First-principles data

Calculations on MgGa2GeN4 in Pmn21 with r2SCAN, harmonic yield a lowest optical phonon at Γ (negative if imaginary) by r2SCAN of 140 cm⁻¹, a highest phonon at Γ without the LO shift by r2SCAN of 760 cm⁻¹, a lowest phonon among the waves that double the cell (negative if imaginary) by r2SCAN of 107 cm⁻¹, a most imaginary phonon (negative, or 0 if there is none) by r2SCAN of 0 cm⁻¹, a top of the phonon spectrum by r2SCAN of 799 cm⁻¹ and a mean phonon frequency by r2SCAN of 433 cm⁻¹.